Task: estimate the r2SCAN+rVV10 result for Sc₂CeRb₃Te₆ [C2/m].
Answer: electron effective mass m* 0.98 m_e